First-principles data

Holes in NbVO5 (P4/nmm) was studied in r2SCAN+SOC, where its Seebeck coefficient α for a doping density of 1e+18/cm³ at 900 K equals 851 uV/K, its Seebeck coefficient α for a doping density of 1e+19/cm³ at 900 K equals 653 uV/K, its Seebeck coefficient α for a doping density of 1e+20/cm³ at 900 K equals 454 uV/K and its Seebeck coefficient α for a doping density of 1e+21/cm³ at 900 K equals 257 uV/K.